Simulation summary

| formula | symmetry | case | theory | remark | result |
|---|---|---|---|---|---|
| Cu2Mg0.75Mn0.25SiSe4 | #31 | configurationally random alloy | r²SCAN | - | mixing energy per atom (ΔE_mix) 0.1 meV per atom; ΔH_mix/[x(1 − x)] 0.006 eV per shared site; total spin moment per atom 0.00 μB/atom; density 4.77 g/cc; V/V_Vegard − 1 0.0 % |
| BxV1−xN (x = 0.967) | #194 | configurationally random alloy | r2SCAN+rVV10 | The cell didn't keep the structure that is given, since its atoms moved up to 1.1 Å from their sites, so its values are those of a distorted form | mixing energy per atom (ΔE_mix) 60.6 meV per atom; ΔH_mix/[x(1 − x)] 3.762 eV per shared site; total spin moment per atom 0.03 μB/atom; density 2.40 g/cc; V/V_Vegard − 1 1.3 % |
| Ba2YRu0.5Ir0.5O6 | #225 | configurationally random alloy | r²SCAN | - | mixing energy per atom (ΔE_mix) 0.9 meV per atom; ΔH_mix/[x(1 − x)] 0.036 eV per shared site; total spin moment per atom 0.00 μB/atom; density 6.90 g/cc; V/V_Vegard − 1 0.0 % |
| La3Ni3RhGe4 | Immm | random alloy | r²SCAN | - | mixing energy per atom (ΔE_mix) 9.2 meV per atom; ΔH_mix/[x(1 − x)] 0.136 eV per shared site; density 7.58 g/cc; V/V_Vegard − 1 0.1 % |
| (VxSb1−x)2O5 (x = 0.25) | #15 | configurationally random alloy | r²SCAN | - | mixing energy per atom (ΔE_mix) -0.1 meV per atom; ΔH_mix/[x(1 − x)] -0.003 eV per shared site; density 6.10 g/cc; V/V_Vegard − 1 0.2 % |
| (ScxLu1−x)2O3 (x = 0.104) | #206 | configurationally random alloy | r²SCAN | - | mixing energy per atom (ΔE_mix) 5.7 meV per atom; ΔH_mix/[x(1 − x)] 0.152 eV per shared site; density 9.00 g/cc; V/V_Vegard − 1 0.0 % |
| PbxV1−xO (x = 0.75) | #129 | configurationally random alloy | r2SCAN+rVV10 | - | mixing energy per atom (ΔE_mix) 32.8 meV per atom; ΔH_mix/[x(1 − x)] 0.350 eV per shared site; density 8.28 g/cc; V/V_Vegard − 1 3.4 % |
| Ti2InN0.75C0.25 | P63/mmc | random alloy | r²SCAN | - | mixing energy per atom (ΔE_mix) -10.5 meV per atom; ΔH_mix/[x(1 − x)] -0.224 eV per shared site; density 6.42 g/cc; V/V_Vegard − 1 0.2 % |